DFT results

Compound; Symmetry; Case; Functional; Specific surface energy [J/m²]
ordered Mg0.25Hg0.75Se0.25Te0.75; R3m, rhombohedral; (11-20) slab, film thickness 11.3 Å; r²SCAN; 0.2